Computed values

M06-SX predicts that Pt2Si3 (P63/mmc) (at 8 GPa) has a D(E) averaged from about 0.2 eV below to about 0.2 eV above E_F of 0.184 states/eV per atom.
MS-PBEl gives Ba2CuZn (R3m) a D(E) averaged from about 0.2 eV below to about 0.2 eV above E_F of 0.842 states/eV per atom and an average electron speed at the Fermi level of 3.844 10⁵ m/s.
r²SCAN gives Pd4CuIn5 (P3m1) (-2% biaxial strain parallel to (0001)) a D(E) averaged from about 0.2 eV below to about 0.2 eV above E_F of 0.407 states/eV per atom, a ΔE vs. the undeformed cell of 2.993 meV/atom and a ⟨σ_∥⟩ (tension positive) of -1.265 GPa.
PBEsol gives Sc3Te2Se (P-3m1) (-3% uniaxial strain parallel to [0001]) a D(E) averaged from about 0.2 eV below to about 0.2 eV above E_F of 0.699 states/eV per atom, a ΔE vs. the undeformed cell of 3.364 meV/atom and a uniaxial stress (tension positive) of -1.611 GPa.
r²SCAN predicts that the (110) facet of NbCoNiAl (F-43m) (thickness t = 8.3 Å) has a D(E) averaged from about 0.2 eV below to about 0.2 eV above E_F of 0.572 states/eV per atom, a spin polarization around the Fermi energy of 2.24 % and a highest spin magnetic moment among all atomic sites of 1.425 μB.
AM05 predicts that scandium monophosphide (P-6m2) has a D(E) averaged from about 0.2 eV below to about 0.2 eV above E_F of 0.166 states/eV per atom, an average electron speed at the Fermi level of 4.209 10⁵ m/s and an E − E(NiAs-type) of 198.6 meV/atom.
PBEsol predicts that ordered AlP0.8Sb0.2 (R3m) (-0.5% biaxial strain parallel to (0001)) has a D(E) averaged from about 0.2 eV below to about 0.2 eV above E_F of 0.069 states/eV per atom, a ΔE vs. the undeformed cell of 0.555 meV/atom and a ⟨σ_∥⟩ (tension positive) of -0.784 GPa.
PBEsol gives the (110) facet of NbRuNiAl (F-43m) (thickness t = 6.4 Å) a D(E) averaged from about 0.2 eV below to about 0.2 eV above E_F of 0.704 states/eV per atom.
HISS predicts that Cr3Si-type triniobium aluminide has a D(E) averaged from about 0.2 eV below to about 0.2 eV above E_F of 1.227 states/eV per atom.
r²SCAN gives WSnSe4 (Cm) a D(E) averaged from about 0.2 eV below to about 0.2 eV above E_F of 0.355 states/eV per atom.
r2SCAN+D3(BJ) gives a sheet of HfNb2Se6 (C2/m) (1 layer) a D(E) averaged from about 0.2 eV below to about 0.2 eV above E_F of 0.558 states/eV per atom.
r²SCAN gives UCuAs2 (P4/nmm) a D(E) averaged from about 0.2 eV below to about 0.2 eV above E_F of 0.686 states/eV per atom, a spin polarization around the Fermi energy of 79.60 % and a highest spin magnetic moment among all atomic sites of 2.244 μB.
HSE06 predicts that the (101) facet of Ni4AgAl5 (P4/mmm) (thickness t = 11.3 Å) has a D(E) averaged from about 0.2 eV below to about 0.2 eV above E_F of 0.311 states/eV per atom.
r2SCAN+rVV10 gives the (110) surface of Zr2TaRh (P4/mmm) (4.6 Å film) a D(E) averaged from about 0.2 eV below to about 0.2 eV above E_F of 1.013 states/eV per atom.
optB88-vdW gives TiRh3 (Pm-3m) (-3% uniaxial strain along [001]) a D(E) averaged from about 0.2 eV below to about 0.2 eV above E_F of 0.962 states/eV per atom, an average electron speed at the Fermi level of 3.937 10⁵ m/s, a ΔE vs. the undeformed cell of 10.01 meV/atom and a uniaxial stress (tension positive) of -7.386 GPa.
optB88-vdW predicts that Si5C (I-4m2) (cell parameters taken from Ge5C) has a D(E) averaged from about 0.2 eV below to about 0.2 eV above E_F of 0.027 states/eV per atom.